When ordered InSb₀.₅As₀.₅ [Cm] is calculated with r²SCAN, the mean bond length at the Sb site for 4-fold coordination is 2.807 Å.